First-principles data

According to r2SCAN+U, Cs3U2O7 [Cmcm, No. 63] has a magnetic moment per formula unit of 1.00 μB. At the r2SCAN+rVV10 level, EuPSe3 [P2_1/c, No. 14] shows a total magnetic moment of 7.0 μB per formula unit. According to r2SCAN+rVV10, CsNbO2F2 [P4/mmm, No. 123] has a total magnetic moment per formula unit of 0.00 μB. According to DFT (r2SCAN), ZnScO [P3, No. 143] (remark: the magnetic order is undecided) has a net magnetic moment per formula unit of 0.07 μB. According to BLYP, D022 TaPd3 has a total spin moment per formula unit of 0.00 μB. According to PBE+U, Li2VCrO4 [C2/c, No. 15] (remark: another spin order may be lower) has a total magnetic moment per formula unit of 5.00 μB. At the WC level, CrTl [Fd-3m, No. 227] shows a total magnetic moment per formula unit of 0.00 μB. At the DFT (r2SCAN) level, La5NiPb2 [I4/mcm] shows a magnetic moment per formula unit of 0.65 μB. At the r2SCAN+rVV10 level, CsMnPaSe4 [P2_1/m, No. 11] shows a net moment per formula unit of 0.00 μB. At the r2SCAN+U+rVV10 level, RbMgMnBr5 [C2/c] shows a total spin moment of 0.00 μB per formula unit. According to hybrid DFT (HSE06), Y8(CN2)3N6 [P2_1/m, No. 11] has a net magnetic moment per formula unit of 0.00 μB. At the r2SCAN+rVV10 level, NaBaBi [P6_3/mmc, No. 194] shows a total spin moment per formula unit of 0.00 μB. According to hybrid DFT (HSE06), 2H-WTe2 has a total spin moment per formula unit of 0.00 μB. According to DFT (r2SCAN), LaMn2Ge2 [I4/mmm] has a net magnetic moment of 0.00 μB/formula unit. According to rVV10, CrPS3Te [C2/m, No. 12] (remark: other calculations of this phase find no net moment) has a magnetic moment per formula unit of 3.0 μB. At the DFT (LDA) level, Cs4GaVAs4 [I222, No. 23] shows a magnetic moment of 0.08 μB per formula unit. According to optB86b-vdW, TiTe3 [P2_1/m, No. 11] has a magnetic moment per formula unit of 0.00 μB. At the r2SCAN-L level, Ag2MnPbS4 [I-42m] (remark: another spin order may be lower) shows a net moment of 3.00 μB per formula unit. At the r2SCAN+rVV10 level, Hf3V3N [Fd-3m, No. 227] shows a total spin moment of 0.04 μB per formula unit. According to DFT (r2SCAN), Li2ClF [P4/mmm, No. 123] has a total magnetic moment of 0.00 μB/formula unit. According to DFT (r2SCAN), CoRu3Ir12 [P4/mmm] has a magnetic moment of 0.00 μB/formula unit. At the DFT (r2SCAN) level, MnPd6Bi [P4/mmm, No. 123] (remark: the magnetic order is undecided) shows a magnetic moment per formula unit of 4.91 μB. At the DFT (PBEsol) level, CsLaFeTaO6 [F-43m, No. 216] (remark: another spin order may be lower) shows a net moment of 4.97 μB/formula unit. At the PW91 level, V2SeTe [C2/m] (remark: another spin order may be lower) shows a total magnetic moment of 3.36 μB per formula unit. At the DFT (r2SCAN) level, Mg8ZnN6 [P-1] shows a magnetic moment per formula unit of 0.00 μB. At the DFT (r2SCAN) level, BaMo3Se3 [P63/m] shows a magnetic moment per formula unit of 0.00 μB. According to DFT (r2SCAN), K4Ag2InAlAs4 [C2/m, No. 12] has a net magnetic moment of 0.00 μB/formula unit. At the DFT (r2SCAN) level, UVC2 [R-3m, No. 166] shows a magnetic moment of 0.00 μB per formula unit. At the DFT (PBEsol) level, Cr5NiSe8 [P2/m, No. 10] (remark: doubtful; another spin order may be lower) shows a magnetic moment per formula unit of 13.91 μB. At the r2SCAN+rVV10 level, CsPbCl3 [P2_13, No. 198] shows a total magnetic moment per formula unit of 0.00 μB. According to DFT (PBEsol), MgCoGa [I4mm, No. 107] has a total magnetic moment of 0.44 μB/formula unit. At the DFT (r2SCAN) level, Y2Zr4O11 [Cm, No. 8] shows a net moment per formula unit of 0.00 μB.